DFT results

[r²SCAN+U] Tl₂MgCrF₆ (No. 139): electron effective mass = 0.58 electron masses
[r²SCAN+U] La2MgCrO6 (P-1): electron effective mass = 2.40 electron masses
[r²SCAN+rVV10] Cs6H2BrF3 (C2/m): electron effective mass = 0.85 electron masses
[r²SCAN+U+rVV10] CrF₄ (No. 14): electron effective mass = 5.60 electron masses